1. CrNi12Zn3 (space group P4/mmm): r²SCAN + spin-orbit coupling magnetization due to electron spin 0.16 T
2. VPt (space group P4/mmm), T = 600 K: r²SCAN median phonon mean free path for heat conduction 14 nm, median speed of heat-carrying phonons 2.6 km/s, median lifetime of the phonons responsible for heat conduction 5.3 ps